trigonal GaFeCsF6(11-20) slab (space group P312), film thickness 10.8 Å
functional: r2SCAN+rVV10
remark: doubtful: it includes the strain energy of another functional's geometry
surface energy per unit area: 0.45 J/m^2

geikielite (magnesium metatitanate), interstitial Mg (Mg_i), Δμ at the growth limit of lowest defect ΔH_f
functional: r2SCAN with HSE06 band edges
remark: further charges may be stable
formation energy for E_F in the middle of the band gap: -1.19 eV

P42/mnm TiO2(100) on P213 FeSi(100)
functional: r2SCAN+rVV10 with HSE06 band edges
VBM of the film relative to the substrate: -2.37 eV
CBM of the film relative to the substrate: -0.454 eV

Mg3SeO6 (space group R-3)
functional: DFT-r2SCAN
E_f: -2.12 eV/atom